First-principles data

LiBaAs (P-6m2, no. 187) / SevenNet-0 (machine-learned potential) / lowest zone-centre optic mode frequency (negative when imaginary) 36.92 cm⁻¹